Formula & Space group & Method & Calculated band gap [eV] \\
\hline
Sr₁₂InGa₆ & Im3̄ & r²SCAN & 0.0 \\